| Formula | Symmetry | System | Functional | Remark | Result | measured |
|---|---|---|---|---|---|---|
| rhombohedral HfLa₂MgO₆ | R-3, no. 148 | - | r2SCAN meta-GGA | - | me* 2.43 m0 | - |
| tetragonal NbF₄ | I4/mmm, no. 139 | - | r2SCAN+rVV10 | - | u_rms of Nb along c at 298 K 0.104 Å; rms displacement of Nb perpendicular to c at 298 K 0.073 Å; u_rms of F along c at 298 K 0.129 Å; rms displacement of F perpendicular to c at 298 K 0.134 Å | - |
| tetragonal YbSr₂AsCl₃ | P4/mmm, no. 123 | - | r2SCAN+rVV10 shifted to the HSE06 gap | - | n(E ⊥ c) at 589 nm 2.49; refractive index along the c axis at 589 nm 3.19 | - |
| monoclinic GeSi₅ | P2/c, no. 13 | +2% (001) biaxial strain | TPSSh | - | calculated VBM–CBM gap 0.75 eV | - |
| orthorhombic BiSnLa₄O | Cmcm, no. 63 | - | r2SCAN+rVV10 | - | tin electric field gradient (Vzz) 3.31 ×10²¹ V/m²; Sn-site field-gradient asymmetry parameter 0.49; bismuth electric field gradient (Vzz) -12.8 ×10²¹ V/m²; Bi-site field-gradient asymmetry parameter 0.27; Bi quadrupolar coupling constant CQ (absolute value) 130 MHz; highest zero-field quadrupole resonance frequency of the Bi nuclei 21.6 MHz | - |
| CoNi5 | P2/m | (001) surface, 12.0 Å film | vdW-DF-cx | - | magnetic moment per atom 0.83 μ_B/atom | - |
| K(NH3)2I | C2/c | - | r2SCAN+rVV10 | - | calculated VBM–CBM gap 4.19 eV | - |
| Zr2Mn3Si | P63/mmc | - | r2SCAN meta-GGA | - | zirconium electric field gradient (Vzz) -4.01 ×10²¹ V/m²; Zr-site field-gradient asymmetry parameter 0.35; Zr quadrupolar coupling constant CQ (absolute value) 17.1 MHz; highest zero-field quadrupole resonance frequency of the Zr nuclei 5.00 MHz; manganese electric field gradient (Vzz) -3.03 ×10²¹ V/m²; Mn-site field-gradient asymmetry parameter 0.21 | - |
| orthorhombic SrC₂ | Immm, no. 71 | - | r2SCAN meta-GGA | - | convex hull distance ΔE_hull 16 meV/atom; cohesive energy of the solid 5.81 eV/atom; ρ_calc 3.16 g/cm^3 | SrC2 (tetragonal, I4/mmm): density = 3.2 g/cm³ |
| monoclinic BiTeO₄ | C2, no. 5 | - | r2SCAN meta-GGA | signs depend on the cell's orientation | second-order NLO tensor element d16 2.06 pm/V; second-order NLO tensor element d22 1.40 pm/V; second-order NLO tensor element d14 -0.98 pm/V; second-order NLO tensor element d23 0.92 pm/V | - |
| tetragonal AgZrHf(110) surface | P4/mmm, no. 123 | slab thickness = 9.0 Å | MS0 | doubtful: it includes the strain energy of another functional's geometry | γ_surf 1.90 J/m^2 | - |
| ZnLa3O | Pm-3m | - | HSE12s | doubtful | electronic DOS in a window of about ±0.2 eV centered on the Fermi energy 0.583 states/eV per atom | - |
| orthorhombic Al₂CuSc | Cmcm, no. 63 | - | r2SCAN meta-GGA | - | formation enthalpy -0.48 eV/atom | - |
| tetragonal Ga₅Mn₂Nb | I4/mmm, no. 139 | - | r2SCAN meta-GGA | - | shear modulus 66.3 GPa; elastic modulus 166 GPa; Poisson ratio 0.25; ρ_calc 7.79 g/cm^3; bulk modulus 110 GPa; elastic anisotropy index Aᵁ 0.35 | - |
| tetragonal CuTa₄Si | I422, no. 97 | - | r2SCAN meta-GGA | - | minimum copper–silicon bond distance d_min 2.49 Å; minimum tantalum–copper bond distance d_min 2.65 Å | - |
| O3-TiNaO₂ | R-3m, no. 166 | double counting: following, bands: r2scan, kelvin: 600, wavelength: 633 | r2SCAN+DMFT at 600 K with no U on the anions, paramagnetic | - | lowest DMFT plasmon energy Ep (most conductive polarization or polarization average) 1.96 eV | - |
| monoclinic Ir₂CoTe₆ | C2/m, no. 12 | - | r2SCAN meta-GGA | - | Co spin moment magnitude (with SOC) 0.91 μB; net spin moment with SOC 0.58 μB per formula unit | - |
| monoclinic ordered W₀.₅Mo₀.₅Si₀.₅Ge₁.₅ | Cm, no. 8 | +1% axial strain along [100] at fixed cross-section | HSEsol | - | electronic DOS in a window of about ±0.2 eV centered on the Fermi energy 0.081 states/eV per atom; total energy per atom referenced to zero strain 2.082 meV/atom; uniaxial stress (+ tensile, − compressive) 4.636 GPa | - |
| monoclinic RuP₃O₉ | P2₁/c, no. 14 | - | r2SCAN and HSE06 | - | high-frequency dielectric constant 2.55; ionic dielectric constant 2.00; index of refraction 1.60; birefringence 0.053; below-gap reflectance 0.053; electronic polarisability 15.9 Å³ per formula unit | - |
| monoclinic TaS₃ | P2₁/m, no. 11 | - | r2SCAN+SOC | The undoped crystal's own electrons and holes change the coefficient by 10 μV/K or more up to 10¹⁹ per cm³ at 300 K, up to 10²⁰ at 600 K and up to 10²⁰ at 900 K, and the second set's often at heavier doping and lower temperature too. Those values, of which some even have their sign reversed, hang on the gap, and on giving electrons and holes the same relaxation time. r2SCAN usually makes a gap too narrow. HSE06 gives these bands a gap of 0.49 eV | undoped Seebeck coefficient at 300 K 13 uV/K; undoped Seebeck coefficient at 600 K -6 uV/K; undoped Seebeck coefficient at 900 K -16 uV/K | - |
| orthorhombic Fe₅LaAs₃ | Cmcm, no. 63 | - | r2SCAN meta-GGA | - | minimum iron–arsenic bond distance d_min 2.41 Å; first-neighbor distance r(Fe–Fe) 2.42 Å; minimum lanthanum–arsenic bond distance d_min 3.04 Å | - |
| trigonal BaGeTeO₆ | P312, no. 149 | - | r2SCAN meta-GGA | - | Fröhlich α (electrons) 2.50; polaron binding energy for electrons 134 meV; polaronic electron mass 0.82 m0; hole Fröhlich parameter αh 8.20; mean longitudinal optical phonon energy 52 meV | - |
| monoclinic Sn₂Li₃ | P2₁/m, no. 11 | - | r2SCAN meta-GGA | - | worst-axis ρ0λ 100 ×10⁻¹⁶ Ω m² | - |
| AcNiGa3 | I4mm | - | r2SCAN+DMFT at 600 K with a fixed double counting, paramagnetic | - | charge gap of the paramagnetic DMFT solution 0.0 eV; DMFT mass enhancement 1/Z 1.10; linear specific-heat coefficient γ (DMFT, per f.u.) 5.5 mJ/(mol K²); largest DMFT instantaneous on-site magnetic moment (z component) 0.99 μB; maximum single-axis long-lived local moment of the paramagnetic phase from DMFT 0.00 μB | - |
| rhombohedral AlCu₄Sc₂La | R-3m, no. 166 | - | r2SCAN meta-GGA | metallic, and in good metals electrons carry most of the heat | bulk-to-shear modulus ratio 2.75; compressional wave velocity 4.31 km/s; transverse elastic wave velocity vt 2.13 km/s; Debye-averaged speed of sound 2.39 km/s; ΘD 269 K; minimum phonon thermal conductivity 0.68 W/(m K) | - |
| cubic RhThSb | F-43m, no. 216 | holes | r2SCAN+SOC | The undoped crystal's own electrons and holes change the coefficient by 10 μV/K or more up to 10¹⁹ per cm³ at 900 K, and the second set's often at heavier doping and lower temperature too. Those values hang on the gap, and on giving electrons and holes the same relaxation time. HSE06 gives these bands a gap of 1.15 eV | peak τ-scaled power factor σS²/τ at 300 K under the constraint abs(S) ≥ 100 μV K⁻¹ 29 ×10¹⁰ W/(m K² s) | - |
| triclinic V₃Ba₂HP₆O₂₂ | P-1, no. 2 | - | r2SCAN+U | - | conduction-band effective mass along a 28 m0 | - |
| hexagonal Cu₂SnIn | P-6m2, no. 187 | superlattice period 3 + 3 | PET-OMAD-S (machine-learned potential) | - | formation enthalpy -0.02 eV/atom | - |
| Li2ZrBi2 | P-3m1 | - | r2SCAN meta-GGA | - | bulk elastic modulus 43 GPa | - |
| ZrO2 | - | F migration by the vacancy mechanism, tetragonal, on O's site, paired with a vacancy of O, charge +3 | RPA+ on HSE06's orbitals | The guest and the vacancy have formal charges of one sign, so they may repel, and be kept together only by the definition; this method missed its lab check | migration barrier in the (0 0 1) plane 0.60 eV | - |
| tetragonal Al₉Pd₂Mg | I4₁/amd, no. 141 | - | r2SCAN meta-GGA | - | elastic modulus c11 130 GPa; elastic modulus c12 72.8 GPa; elastic modulus c13 78.1 GPa; elastic modulus c33 162 GPa; elastic modulus c44 34.9 GPa; elastic modulus c66 38.8 GPa | - |
| cubic Sr₄SO₃ | P-43m, no. 215 | - | HSE06 hybrid DFT | - | calculated minimum direct band gap 3.708 eV | - |